We ran DFT (PBEsol) on CoAl4Ge in I4/mcm and found that its net magnetic moment is 0.0 μB/atom.
We ran PET-OMAD-S (machine-learned potential) on HgZnSe2 in P6_3mc and found that its shear modulus (Hill average) is 19.83 GPa, its Young's modulus (Hill average) is 53.12 GPa, its elastic constant C11 is 78.54 GPa, its elastic constant C12 is 43.31 GPa, its elastic constant C13 is 38.00 GPa and its elastic constant C33 is 102.8 GPa.